Calculated properties

At the r²SCAN level, Sr2Pd2In [Immm] shows an electrons per atom (filled shells, Pd 4d) of 9.5, a band centre from the Fermi level (filled shells, Pd 4d) of -2.83 eV, an electrons per atom (filled shells, In 5s) of 1.5, a band centre from the Fermi level (filled shells, In 5s) of -5.54 eV, an electrons per atom (filled shells, In 5p) of 2.6 and a band centre from the Fermi level (filled shells, In 5p) of -2.02 eV.
According to r2SCAN+rVV10, Rb2K2ZnBi2 [No. 166] has an electrons per atom (filled shells, Bi 6s) of 1.8, a band centre from the valence band top (filled shells, Bi 6s) of -9.66 eV, an electrons per atom (filled shells, Bi 6p) of 4.6 and a band centre from the valence band top (filled shells, Bi 6p) of -0.73 eV.